Simulation summary

crystal; space group; theory; calculated absorption threshold measured from the band-gap energy [eV]; threshold energy for direct absorption of 10 per micrometer [eV]; α at 589 nm (direct transitions only) [per μm]; ideal solar cell efficiency for a 0.5 μm thick absorber with direct absorption only [%]
Cs3US4; P2/c; r2SCAN+rVV10 shifted to the HSE06 gap; 0.47; 3.23; 0.00; 6.1
trigonal MnHgPoO₆; P312; r2SCAN shifted to the HSE06 gap; 0.86; 2.75; 0.61; 12.8